Formula; Space group; lab value; Theory; Result
Mg3TeO6; R3; Mg3TeO6 (rhombohedral Mg3TeO6 type, R-3): density 4.47 g/cm³ (X-ray density); PBE; "mass per unit volume 4.48 g cm⁻³; cohesive energy 4.65 eV atom⁻¹"
CsMn3ZnSb3; Pma2; -; r2SCAN; "mass per unit volume 5.31 g cm⁻³; energy above the convex hull of competing phases -8 meV per atom; cohesive energy 2.77 eV atom⁻¹"
trigonal K3V3O8; P-3m1; -; r2SCAN+U; "mass per unit volume 3.25 g cm⁻³; energy above the convex hull of competing phases -18 meV per atom"
rhombohedral Fe2Br3Cl3; R32; -; r2SCAN+U+rVV10; mass per unit volume 4.06 g cm⁻³
LiAgMn2O5; C2/m; -; PBEsol; mass per unit volume 4.84 g cm⁻³
triclinic Cr3V2O8; P1; -; r2SCAN; "mass per unit volume 5.00 g cm⁻³; energy above the convex hull of competing phases 45 meV per atom; cohesive energy 5.76 eV atom⁻¹"
Al2CO; Pmc21; Al2CO (wurtzite, P63mc): density 3.09 g/cm³ (X-ray density); r2SCAN; "mass per unit volume 3.07 g cm⁻³; cohesive energy 5.84 eV atom⁻¹"
orthorhombic RbPb2; Imma; -; r2SCAN; "mass per unit volume 7.25 g cm⁻³; energy above the convex hull of competing phases 47 meV per atom; cohesive energy 2.38 eV atom⁻¹; DOS at the Fermi level 0.50 per eV per atom"
orthorhombic BaMnO2; Cmce; -; r2SCAN+U; "mass per unit volume 5.59 g cm⁻³; energy above the convex hull of competing phases 26 meV per atom"
monoclinic Ti2N2BrCl; Pc; -; r2SCAN+rVV10; "mass per unit volume 3.00 g cm⁻³; energy above the convex hull of competing phases 163 meV per atom; cohesive energy 5.30 eV atom⁻¹"
TaIr; Pmma; -; PBE; "mass per unit volume 19.21 g cm⁻³; energy above the convex hull of competing phases 5 meV per atom; cohesive energy 8.33 eV atom⁻¹; DOS at the Fermi level 0.75 per eV per atom"
orthorhombic ScCoGa; Pnma; -; r2SCAN; "mass per unit volume 6.23 g cm⁻³; energy above the convex hull of competing phases 78 meV per atom; cohesive energy 4.30 eV atom⁻¹; DOS at the Fermi level 0.60 per eV per atom"
rhombohedral PrThSbSe; R3m; -; r2SCAN+rVV10; "mass per unit volume 8.09 g cm⁻³; energy above the convex hull of competing phases 18 meV per atom; DOS at the Fermi level 0.48 per eV per atom"
rhombohedral TiTaC2; R-3m; -; PBE; "mass per unit volume 9.80 g cm⁻³; energy above the convex hull of competing phases -58 meV per atom; cohesive energy 8.06 eV atom⁻¹; DOS at the Fermi level 0.30 per eV per atom"
tetragonal Na7Te2F3; P4/mmm; -; r2SCAN; "mass per unit volume 3.35 g cm⁻³; energy above the convex hull of competing phases 31 meV per atom; cohesive energy 3.24 eV atom⁻¹"
PdSnS; P213; -; PBEsol; mass per unit volume 7.50 g cm⁻³
orthorhombic MnCrF7; Imma; -; r2SCAN+U; mass per unit volume 3.43 g cm⁻³
cubic Li2MgGa; F-43m; -; r2SCAN; "mass per unit volume 2.62 g cm⁻³; cohesive energy 2.18 eV atom⁻¹; DOS at the Fermi level 0.28 per eV per atom"
monoclinic Cs4ZrTe3Se; P2_1/m; -; r2SCAN+rVV10; "mass per unit volume 4.48 g cm⁻³; energy above the convex hull of competing phases -16 meV per atom; cohesive energy 3.52 eV atom⁻¹"
triclinic LaNi3Mn4O12; P1; -; r2SCAN; "mass per unit volume 5.63 g cm⁻³; cohesive energy 5.22 eV atom⁻¹"
trigonal V4AlGeC2; P-3m1; -; r2SCAN; "mass per unit volume 5.77 g cm⁻³; energy above the convex hull of competing phases 7 meV per atom; cohesive energy 5.73 eV atom⁻¹; DOS at the Fermi level 0.53 per eV per atom"
trigonal Ce2N2S; P-3m1; -; r2SCAN; "mass per unit volume 6.35 g cm⁻³; cohesive energy 6.06 eV atom⁻¹"
NaBeBr3; C2/c; -; r2SCAN+rVV10; "mass per unit volume 3.52 g cm⁻³; energy above the convex hull of competing phases 23 meV per atom; cohesive energy 3.27 eV atom⁻¹"
RbTl2F3; P4/mmm; -; r2SCAN; "mass per unit volume 7.98 g cm⁻³; energy above the convex hull of competing phases 96 meV per atom; cohesive energy 3.37 eV atom⁻¹"
tetragonal TlNiCoSe2; I-4m2; -; r2SCAN+rVV10; "mass per unit volume 7.99 g cm⁻³; energy above the convex hull of competing phases 56 meV per atom; cohesive energy 3.82 eV atom⁻¹; DOS at the Fermi level 0.43 per eV per atom"
MAX-phase V2GaN; -; -; r2SCAN; "mass per unit volume 6.68 g cm⁻³; energy above the convex hull of competing phases 0 meV per atom; cohesive energy 5.10 eV atom⁻¹"
BaPdSi3; I-4m2; -; r2SCAN; "mass per unit volume 5.49 g cm⁻³; cohesive energy 4.41 eV atom⁻¹; DOS at the Fermi level 0.27 per eV per atom"
RbVO2; P212121; -; r2SCAN+U; mass per unit volume 4.11 g cm⁻³
trigonal Li2HfN2; P-3m1; -; PBEsol; mass per unit volume 7.48 g cm⁻³
tetragonal magnesium selenide (MgSe); P4_2/mnm; MgSe (phase not stated): density 4.21 g/cm³, cohesive energy 662 kJ/mol (heats of formation); r2SCAN+rVV10; "mass per unit volume 3.16 g cm⁻³; energy above the convex hull of competing phases 53 meV per atom; cohesive energy 3.68 eV atom⁻¹"
CaMgPN3; Cc; -; r2SCAN; "mass per unit volume 3.13 g cm⁻³; energy above the convex hull of competing phases 43 meV per atom; cohesive energy 4.78 eV atom⁻¹"
triclinic CsTlSn2Te6; P1; -; r2SCAN+rVV10; "mass per unit volume 5.64 g cm⁻³; energy above the convex hull of competing phases 37 meV per atom; cohesive energy 2.90 eV atom⁻¹"